Computed values

r2SCAN+U run on monazite CePO4 finished: local magnetic moment on Ce = 0.95 μB